ordered Ta0.5Nb2.5Te2 (space group P4/mmm, #123)
functional: r2SCAN+rVV10, from the Fermi surface
⟨ħω_p⟩: 4.14 eV

Rh4YSi2 (space group P42/mnm, #136)
functional: r2SCAN+rVV10, from the Fermi surface
⟨ħω_p⟩: 3.79 eV

Ru4Fe3Ge (space group Im-3m, #229)
functional: r2SCAN, from the Fermi surface
⟨ħω_p⟩: 3.83 eV

NiS (space group P4/nmm, #129)
functional: r2SCAN+rVV10, from the Fermi surface
⟨ħω_p⟩: 4.90 eV

IrBaP (space group P213, #198)
functional: r2SCAN, from the Fermi surface
⟨ħω_p⟩: 2.41 eV

PbRh3CsS2 (space group R-3m, #166)
functional: r2SCAN, from the Fermi surface
⟨ħω_p⟩: 1.68 eV

Tc3Cs2Ge3 (space group P-6m2, #187)
functional: r2SCAN+rVV10, from the Fermi surface
⟨ħω_p⟩: 1.96 eV

parkerite-type Bi2Pd3Se2
functional: r2SCAN, from the Fermi surface
⟨ħω_p⟩: 3.46 eV

CsZr3Bi3Te (space group R-3m)
functional: r2SCAN, from the Fermi surface
⟨ħω_p⟩: 1.88 eV

WBiO3 (space group Pm-3m, #221)
functional: r2SCAN, from the Fermi surface
⟨ħω_p⟩: 4.76 eV

NaGe (space group Cmcm, #63)
functional: r2SCAN, from the Fermi surface
⟨ħω_p⟩: 3.93 eV

Cu3Au-type Pt3Mn
functional: r2SCAN, from the Fermi surface
⟨ħω_p⟩: 6.19 eV